Formula	Space group	Theory	Result
LaPdAl$_{4}$	Cmcm	r²SCAN	ε″ (interband, 0.5 eV) 79; ε″ (interband, 0.75 eV) 44; ε″ (interband, 1 eV) 34; ε″ (interband, 1.25 eV) 34; ε″ (interband, 1.5 eV) 28; ε″ (interband, 2 eV) 23
MnRh$_{2}$As	Immm	r²SCAN	ε″ (interband, 0.5 eV) 24; ε″ (interband, 0.75 eV) 27; ε″ (interband, 1 eV) 29; ε″ (interband, 1.25 eV) 22; ε″ (interband, 1.5 eV) 20; ε″ (interband, 2 eV) 20
TiNb$_{6}$Rh	Cmmm	r²SCAN	ε″ (interband, 0.5 eV) 116; ε″ (interband, 0.75 eV) 83; ε″ (interband, 1 eV) 67; ε″ (interband, 1.25 eV) 53; ε″ (interband, 1.5 eV) 37; ε″ (interband, 2 eV) 27
Ca$_{3}$InGa	Cmcm	r²SCAN	ε″ (interband, 3 eV) 6.1; ε″ (interband, 5 eV) 4.4
YRhGe3	I4mm	r²SCAN	ε″ (interband, 3 eV) 19; ε″ (interband, 5 eV) 9.6
PdCuZn$_{2}$	P4/mmm	r²SCAN	ε″ (interband, 3 eV) 8.2; ε″ (interband, 5 eV) 6.3
Ti$_{2}$Rh$_{2}$In$_{3}$	R-3m	r²SCAN	ε″ (interband, 3 eV) 16; ε″ (interband, 5 eV) 10
Hf3AsP2	P63/mmc	r²SCAN	ε″ (interband, 3 eV) 8.5; ε″ (interband, 5 eV) 10